Within DFT (r2SCAN), ThCr2Si2-type BaRh2As2 [I4/mmm] is found to have a √⟨u_c²⟩ of Ba at 298 K of 0.110 angstrom, a root mean square atomic displacement (Ba, ⊥ c, 298 K) of 0.103 angstrom, a √⟨u_c²⟩ of Rh at 298 K of 0.101 angstrom, a root mean square atomic displacement (Rh, ⊥ c, 298 K) of 0.071 angstrom, a √⟨u_c²⟩ of As at 298 K of 0.092 angstrom and a root mean square atomic displacement (As, ⊥ c, 298 K) of 0.083 angstrom.
CuAl$_{3}$P$_{2}$Se$_{2}$ [P-4m2] was studied in DFT (r2SCAN), where its √⟨u_c²⟩ of Se at 298 K equals 0.088 angstrom and its root mean square atomic displacement (Se, ⊥ c, 298 K) equals 0.093 angstrom.